Formula, Space group, System, measured, Functional, Remark, Result
L12-ordered CoNi3, -, (221) slab, -, DFT (r2SCAN), -, work function 4.61 eV
ordered LiSn0.5Ge0.5Te2, "Fmm2, No. 42", -, -, hybrid DFT (HSE06), -, ΔEf -0.50 eV/atom
CCr3N, "Cmcm, No. 63", -, -, DFT (r2SCAN), -, d(log moment)/d(log volume) 2.16; inverse volume compressibility 180 GPa
Sb2O5, C2/c, -, Sb2O5 (phase not stated): band gap = 3.0 eV (anodic passive film on the metal), DFT (PBE), -, computed energy gap 0.54 eV
La2MgS5Zn, "Cmc21, No. 36", n-type carriers, -, r2SCAN+SOC, -, largest ratio of power factor to scattering time at 300 K 4.0 ×10¹⁰ W/(m K² s); largest ratio of power factor to scattering time at 600 K 10 ×10¹⁰ W/(m K² s); largest ratio of power factor to scattering time at 900 K 16 ×10¹⁰ W/(m K² s)
AuO2Y, "R-3m, No. 166", -, -, MACE-MPA-0 (machine-learned potential), -, wavenumber of the lowest-lying optical phonon at the Brillouin zone centre (negative if imaginary) 88.00 1/cm
ordered W0.5Mo0.5Se2, "Cmm2, No. 35", point defect Se_{W}, -, r2SCAN+rVV10 with HSE06 band edges, further charges may be stable, "ZPL of the conduction-band-to-defect transition (initial charge state 0) 0.77 eV; reorganization energy for electron capture by the q = 0 defect 0.14 eV; average vibrational quantum for electron capture by a centre of charge 0 14 meV; classical ΔEb for nonradiative electron capture at charge 0 0.75 eV; Eem (radiative e⁻ capture, initial charge 0) 0.64 eV; PL FWHM (300 K, electron capture, initial charge 0) 0.20 eV"
BC2V6, "R-3, No. 148", -, -, hybrid DFT (HSE06), doubtful: it includes the strain energy of another functional's geometry, formation energy referenced to the P-3m1 phases of CV2 and BV2 3.081 meV per atom
Ca2GeSe4, Pnma, -, -, r2SCAN+rVV10, -, EFG Vzz (Ge) -1.18 ×10²¹ V/m²; asymmetry parameter η of the Ge EFG tensor 0.09; Ge quadrupolar coupling magnitude 5.62 MHz; highest nuclear quadrupole resonance frequency of germanium 0.935 MHz
GeS5SeSn2, "P3m1, No. 156", with the lattice vectors of Sn2PtS5Se, -, hybrid DFT (HSE06), -, computed energy gap 0.94 eV
C20H24CoN14O4, "P-1, No. 2", -, -, r2SCAN+rVV10, -, mean atomic volume 9.3 Å³/atom
CaCuMg2, "P4/nmm, No. 129", -, -, DFT (r2SCAN), -, reflectance at 450 nm 77 %; reflectance at 550 nm 83 %; reflectance at 633 nm 81 %; reflectance at 650 nm 81 %
BaCs2NpSe4, "P2/m, No. 10", -, -, r2SCAN+rVV10 shifted to the HSE06 gap, -, computed absorption edge offset above Eg 0.22 eV; direct absorption onset at α = 10 μm⁻¹ 2.52 eV; direct contribution to the absorption coefficient at 589 nm 1.3 per μm; ideal solar cell efficiency for a 0.5 μm thick absorber with direct absorption only 19.7 %
HfZn2Sn, P4/mmm, -, -, DFT (r2SCAN), -, average interband ε₂ between 800 and 2500 nm 15
ScPtSb(110) [F-43m]/TiO2(110) [P42/mnm] junction, -, -, -, r2SCAN+rVV10 with HSE06 band edges, -, valence band lineup (ScPtSb measured from TiO2) 3.29 eV; conduction band lineup (ScPtSb measured from TiO2) 0.688 eV
Cl2NbS4Tl5, "Amm2, No. 38", -, -, r2SCAN+rVV10, -, ΔE_hull 50 meV per atom; E_coh per atom 3.66 eV/atom; density 5.95 g/cm3; E_form (SOC) -0.802 eV/atom